First-principles data

Ca3Ga11 [Immm, No. 71]; r2SCAN; magnetic moment: 0.00 μB/formula unit
Mn3Pt4Ni [Cmmm, No. 65]; SOGGA; magnetic moment: 0.00 μB/formula unit
Si9H [R-3m, No. 166]; PBE; magnetic moment: 0.00 μB/formula unit
NaTa4Ni20Cu4Te4 [P4/mmm, No. 123]; r2SCAN; magnetic moment: 0.00 μB/formula unit
MgCoNiIn [F-43m, No. 216]; r2SCAN (remark: other calculations of this phase find no net moment); magnetic moment: 1.31 μB/formula unit
TmPdGa2 [Cmcm, No. 63]; r2SCAN (remark: 4f moments left out); magnetic moment: 0.00 μB/formula unit
vanadium monoantimonide [Pmma, No. 51]; r2SCAN+rVV10; magnetic moment: 0.1 μB/formula unit
WMnB [Pmma, No. 51]; r2SCAN; magnetic moment: 0.00 μB/formula unit
Li3CrB2O6 [P21/c]; r2SCAN (remark: another spin order may be lower); magnetic moment: 3.0 μB/formula unit
Hf6FeTe2 [P-62m, No. 189]; r2SCAN (remark: the magnetic order is undecided); magnetic moment: 0.62 μB/formula unit
RbPuTiBr6 [Cc, No. 9]; r2SCAN+U+rVV10; magnetic moment: 7.00 μB/formula unit
MgRu2Si [Cmcm, No. 63]; r2SCAN; magnetic moment: 0.00 μB/formula unit